Computed values

At the DFT (LDA) level, InGa3AsSb3 (R3m) shows a conventional cell volume (hexagonal axes, 24 atoms) of 668.4 Å³. At the r²SCAN+U+rVV10 level, BaCu4VO(PO4)4 (#90) shows a conventional cell volume of 645.8 Å³ and a number of atoms in the cell of 54. According to DFT-HSE06, Be2GeSiAs4 (#1) has a conventional cell volume of 308.2 Å³ and a number of formula units Z of 2. At the DFT-HSE06 level, Sr2AlNbO6 (#123) shows a conventional cell volume of 119.7 Å³ and a number of atoms in the cell of 10. At the r²SCAN+rVV10 level, BiSc3O6 (#148) shows a conventional cell volume (hexagonal axes, 60 atoms) of 800.4 Å³. At the DFT-r2SCAN level, Cu2S (#224) shows a conventional cell volume of 118.3 Å³ and a number of atoms in the cell of 6. According to SevenNet-l3i5 (machine-learned potential), AlNbO4 (#119) has a conventional cell volume of 142.9 Å³, a number of formula units Z of 2 and a volume per atom of 11.91 Å³. At the DFT-r2SCAN level, CeMgCu2 (P63/mmc) shows a conventional cell volume (8 atoms) of 157.9 Å³. According to DFT (LDA), In3BP4 (#215) has a conventional cell volume of 165.0 Å³ and a number of atoms in the cell of 8. At the optB86b-vdW level, ThHg2 (#194) shows a conventional cell volume of 152.8 Å³ and a number of formula units Z of 2. At the DFT-r2SCAN level, Cu2MgTe2 (#164) shows a conventional cell volume (Z = 1) of 109.1 Å³. At the DFT-r2SCAN level, Li3As4O12 (#2) shows a conventional cell volume (38 atoms) of 371.3 Å³.